Calculated properties

According to r2SCAN, V_O^{0} in Sr2Ru7O18 in P-1 (Wyckoff 2i, x = 0.32, y = 0.52, z = 0.48, oxygen-rich growth) has a unrelaxed formation energy of 3.26 eV and a change of net moment of 0.1 μB.
At the PBEsol level, rock-salt baria shows a volume of 21 Å³ per atom.